First-principles data

ZnFe3O(PO4)3 in P21/m
functional: r²SCAN+U shifted to the HSE06 gap
589 nm refractive index for polarization 29° off the c-axis: 1.86
RI at 589 nm (along b): 1.90
589 nm refractive index along an indicatrix axis inclined at 41° to a: 1.94

YTl<sub>2</sub>RbCl<sub>6</sub> in R3
functional: r²SCAN+rVV10 shifted to the HSE06 gap
refractive index perpendicular to the c axis at 589 nm: 1.84
refractive index for 589 nm light polarised parallel to the c-axis: 1.81

CdKAsBr<sub>6</sub> in P312
functional: r²SCAN+rVV10 shifted to the HSE06 gap
refractive index perpendicular to the c axis at 589 nm: 2.21
refractive index for 589 nm light polarised parallel to the c-axis: 2.17

FeDyTeO<sub>6</sub> in P-31c
functional: r²SCAN+U shifted to the HSE06 gap
refractive index perpendicular to the c axis at 589 nm: 2.02
refractive index for 589 nm light polarised parallel to the c-axis: 1.93

PuK<sub>2</sub>Cs<sub>2</sub>O<sub>6</sub> in C2/m
functional: r²SCAN shifted to the HSE06 gap with spin–orbit coupling
589 nm refractive index along an indicatrix axis inclined at 5° to a: 1.89
589 nm index of refraction with vibration direction nearly normal to (001): 1.92
RI at 589 nm (along b): 1.93

NiKCs<sub>2</sub>F<sub>6</sub> in I4/mmm
functional: r²SCAN+U shifted to the HSE06 gap
refractive index perpendicular to the c axis at 589 nm: 1.56
refractive index for 589 nm light polarised parallel to the c-axis: 1.60

Co<sub>3</sub>K<sub>4</sub>F<sub>12</sub> in C2/m
functional: r²SCAN+U shifted to the HSE06 gap
589 nm refractive index for polarization 49° off the c-axis: 1.55
589 nm refractive index along an indicatrix axis inclined at 30° to a: 1.57
RI at 589 nm (along b): 1.59

CuLi<sub>3</sub>I<sub>4</sub> in I-42m
functional: r²SCAN+rVV10 shifted to the HSE06 gap
refractive index perpendicular to the c axis at 589 nm: 1.94
refractive index for 589 nm light polarised parallel to the c-axis: 1.93